{"compound": "orthorhombic intermetallic Zr₃Mo", "space_group": "Immm", "method": "GGA-PBEsol", "frequency of the lowest Γ-point optical mode (negative values denote imaginary frequencies) [cm^-1]": -51.75}
{"compound": "ZrCu2Ni2Ga", "space_group": "Imm2", "system": "+0.5% biaxial strain in the (001) plane", "method": "PET-OMat-S (machine-learned potential)", "frequency of the lowest Γ-point optical mode (negative values denote imaginary frequencies) [cm^-1]": 55.01}